C14 YOs₂ in P6₃/mmc; rVV10; volume of the conventional unit cell: 223.1 Å³; number of atoms in the cell: 12
LuAg₂Al in Fm3̄m; r2SCAN+SOC; conventional cell volume (Z = 4): 299.6 Å³; volume per atom: 18.73 Å³
Ga4P2BiSb in P-4m2; r2SCAN; cell volume: 199.4 Å³; number of formula units Z: 1
ScNbGa₂ in Pmmm; PBEsol; conventional cell volume: 67.34 Å³; number of formula units Z: 1
Si₃NbN₄ in Pm3̄m; r2SCAN; cell volume V: 80.17 Å³; number of atoms in the cell: 8
CoNi₃Fe₄ in R3m; r2SCAN; unit cell volume (hexagonal axes): 270.8 Å³; number of atoms in the cell: 24
KU₂N₂Te₂ in I4/mmm; r2SCAN; conventional cell volume (Z = 2): 331.2 Å³
SrCa₂TeO₆ in R3̄; HSE06; cell volume V (hexagonal axes, 30 atoms): 427.9 Å³
KEuAu2Al2 in Cm; PET-OMat-S (machine-learned potential); conventional cell volume: 292.1 Å³; number of formula units Z: 2; volume per atom: 24.35 Å³
SnHfO3 in Pm-3m; PET-OMAD-S (machine-learned potential); unit cell volume (5 atoms): 68.66 Å³
LaPdIn₂ in Cmcm; SevenNet-0 (machine-learned potential) (remark: doubtful: it relaxed to a cell whose proportions differ from the given one's by over 8%); unit cell volume: 390.3 Å³; number of formula units Z: 4
Bi₂RuFeO₆ in R3; PBEsol; cell volume V (hexagonal axes): 363.5 Å³; number of formula units Z: 3; volume per atom: 12.12 Å³